Calculated properties

## AgIn3P2Te2 in P-4m2, In on Ag's site, in the growth that favours it most
r2SCAN+rVV10 with HSE06 band edges results
remark: further charges may be stable
formation energy at the VBM for charge state +2: -0.21 eV
formation energy at the VBM for charge state 0: 1.14 eV

## Cs2RbSb2Br9 in P-3m1
r2SCAN+rVV10 results
⟨q_Bader⟩(Cs): 0.87 e
⟨q_Bader⟩(Rb): 0.89 e
⟨q_Bader⟩(Sb): 1.40 e
⟨q_Bader⟩(Br): -0.60 e